First-principles data

We ran r2SCAN + spin-orbit coupling on Ti$_{3}$O$_{3}$N$_{2}$ in Cmcm and found that its undoped Seebeck coefficient with scattering by density of states (900 K) is 462 μV/K.
When the junction between β-(Al$_{x}$In$_{1-x}$)$_{2}$O$_{3}$ (x = 0.75) and β-(In$_{x}$Ga$_{1-x}$)$_{2}$O$_{3}$ (x = 0.125) on β-Al$_{0.25}$In$_{0.25}$Ga$_{1.5}$O$_{3}$(010) is calculated with a dielectric-dependent hybrid + spin-orbit coupling (remark: this method failed a lab check: barrier for holes), the hole barrier from the first layer into the second is -0.169 eV.